DFT results

[r2SCAN+rVV10] Zr2PSe2 in R-3m: unscreened Drude plasma frequency ħω_p = 3.68 eV, lowest bare plasma energy over all polarisations = 1.55 eV, lowest plasmon energy = 18.90 eV, onset of interband transitions = 0.48 eV, absorptance averaged over the solar spectrum in the opaque limit = 59 %, T_vis of a 10 nm film = 47 %
[r2SCAN] AlAgPtPd in P4mm: unscreened Drude plasma frequency ħω_p = 6.97 eV, lowest bare plasma energy over all polarisations = 6.55 eV, −ε1/ε2 at 633 nm = 0.78, absorptance averaged over the solar spectrum in the opaque limit = 32 %, T_vis of a 10 nm film = 35 %, hyperbolic bandwidth = 0.00 eV